DFT results

Within r²SCAN, tetragonal ScNiRhSi2 (I-4m2) (remark: metallic, and in good metals electrons carry most of the heat) is found to have a B/G of 2.16, a speed of sound (longitudinal) of 6.66 km s⁻¹, a vt of 3.56 km s⁻¹, an average elastic wave velocity vm of 3.98 km s⁻¹, a ΘD of 485 K and a minimum lattice thermal conductivity of 1.3 W m⁻¹ K⁻¹. tetragonal Ca4InO5 (I4/m) was studied in r²SCAN, where its visible light transmittance of a 10 nm film equals 97 %, its spectral width of the hyperbolic regime equals 1.49 eV and its mean ε2 over 800–2500 nm (interband only, no Drude term) equals 0.00.